According to r²SCAN, Cs2HgSnTe4 (#121) has a unit-cell volume (16 atoms) of 650.1 Å³.

At the SevenNet-l3i5 (machine-learned potential) level, cubic RuZn (Pm-3m) shows a unit-cell volume (2 atoms) of 28.22 Å³ and a volume per atom of 14.11 Å³.

According to mBEEF, Ba2TiTaO6 (Fm-3m) has a unit-cell volume of 533.3 Å³ and a number of formula units Z of 4.

According to PET-MAD-S 1.6+D3(BJ) (machine-learned potential), monoclinic Ga<sub>2</sub>SSe (Cm) has a unit-cell volume (24 atoms) of 549.9 Å³.

According to r²SCAN, CuAl (Pnma) has a unit-cell volume (Z = 4) of 106.4 Å³ and a volume per atom of 13.30 Å³.

At the LDA level, orthorhombic Al<sub>3</sub>As<sub>2</sub>BP<sub>2</sub> (Pmm2) shows a unit-cell volume of 151.2 Å³ and a number of formula units Z of 1.

According to r²SCAN, rhombohedral AlLu<sub>2</sub>O<sub>6</sub>Y (R-3) has a unit-cell volume (hexagonal axes) of 369.3 Å³, a number of atoms in the cell of 30 and a volume per atom of 12.31 Å³.

According to r²SCAN, tetragonal Co<sub>4</sub>Fe (I4/m) has a unit-cell volume (Z = 2) of 111.4 Å³ and a volume per atom of 11.14 Å³.

According to r²SCAN, tetragonal B<sub>2</sub>LiRh<sub>2</sub> (I4<sub>1</sub>/amd) has a unit-cell volume (20 atoms) of 217.8 Å³.

At the r²SCAN+D3(BJ) level, PdAgZn2 (Fm-3m) shows a unit-cell volume (16 atoms) of 229.6 Å³ and a volume per atom of 14.35 Å³.

At the rSCAN level, cubic In<sub>2</sub>LiRh (Fm-3m) shows a unit-cell volume (Z = 4) of 271.0 Å³.

According to MACE-MPA-0 (machine-learned potential), L12 Co<sub>3</sub>Pt has a unit-cell volume (4 atoms) of 49.06 Å³ and a volume per atom of 12.26 Å³.

At the SevenNet-l3i5 (machine-learned potential) level, tetragonal Al<sub>2</sub>BaHfO<sub>6</sub> (P4/mmm) shows a unit-cell volume (10 atoms) of 106.3 Å³ and a volume per atom of 10.63 Å³.

At the PBEsol level, tetragonal NiRe<sub>5</sub> (P4/mmm) shows a unit-cell volume of 83.48 Å³ and a number of atoms in the cell of 6.

According to PBEsol, rock-salt radium sulphide has a unit-cell volume of 278.0 Å³ and a number of formula units Z of 4.

At the r²SCAN level, hexagonal Al<sub>2</sub>Au<sub>3</sub>Mg<sub>3</sub> (P6<sub>3</sub>/mcm) shows a unit-cell volume of 284.8 Å³ and a number of atoms in the cell of 16.

At the r²SCAN level, Cu2Se (P-3m1) shows a unit-cell volume of 46.93 Å³ and a number of atoms in the cell of 3.

At the r²SCAN level, Zr2V4Ga3N3 (C2/c) shows a unit-cell volume of 613.0 Å³ and a number of formula units Z of 4.

At the r²SCAN level, monoclinic CuIn<sub>3</sub>La<sub>3</sub> (C2/m) shows a unit-cell volume (Z = 4) of 821.2 Å³ and a volume per atom of 29.33 Å³.

According to PET-OMAD-S (machine-learned potential), rhombohedral Al<sub>2</sub>Ga<sub>3</sub>N<sub>4</sub>P (R3m) has a unit-cell volume (hexagonal axes, Z = 3) of 372.6 Å³ and a volume per atom of 12.42 Å³.

At the rev-vdW-DF2 level, hexagonal SiC (carborundum) (P-6m2) shows a unit-cell volume (Z = 2) of 55.19 Å³ and a volume per atom of 13.80 Å³.

At the PBEsol level, tetragonal Mg<sub>2</sub>PbSc (P4/mmm) shows a unit-cell volume (Z = 1) of 88.44 Å³.

According to r²SCAN, orthorhombic BiLiO<sub>2</sub> (Pmn2<sub>1</sub>) has a unit-cell volume of 116.8 Å³, a number of formula units Z of 2 and a volume per atom of 14.60 Å³.

At the r²SCAN+rVV10 level, Nb2SiTe4 (P21/c) shows a unit-cell volume (Z = 2) of 365.5 Å³.